{"compound": "a-SiNO (atomic ratio Si:N:O = 40:40:20)", "system": "calcium interstitial (Ca_{i})", "method": "HSE", "remark": "this method missed its lab check in oxides; a learned potential made the glass; only 3 of 6 sites gave a value", "standard deviation over sites of the vertical charge transition level above the VBM, charge +1 to +2 [eV]": 1.09, "standard deviation over sites of the vertical charge transition level above the VBM, charge 0 to +1 [eV]": 0.58}
{"compound": "orthorhombic CrTh3N6", "space_group": "Cmc2_1, orthorhombic", "method": "r²SCAN", "electron effective mass [m0]": 4.70}
{"compound": "monoclinic TbHoCl6", "space_group": "C2, monoclinic", "method": "r²SCAN+rVV10", "effective mass of electrons in the layer plane [m0]": 1.3, "conduction-band density-of-states effective mass [m0]": 1.8, "effective density of states in the conduction band at 300 K [cm⁻³]": 6.2e+19, "ΔE to next CB [eV]": 0.08, "valence-band hole effective mass [m0]": 1.9, "effective mass of holes within the layers [m0]": 4.7}
{"compound": "monoclinic C12H12Br2CdN2", "space_group": "C2/c, monoclinic", "method": "HSE", "calculated VBM–CBM gap [eV]": 3.46}